- Au₂Mg₃PtY₃ in P6̄2m: r2SCAN plasma frequency 3.76 eV, rms Fermi velocity 3.76 ×10⁵ m/s, resistivity times mean free path 15.0 ×10⁻¹⁶ Ω m², lowest plasma frequency 3.04 eV, highest plasma frequency 4.90 eV, resistivity times mean free path along best axis 9.05 ×10⁻¹⁶ Ω m²
- B₆ScTa₂ in P6/mmm: r2SCAN mean Bader charge (Sc) 1.51 e, mean Bader charge (Ta) 1.53 e, mean Bader charge (B) -0.76 e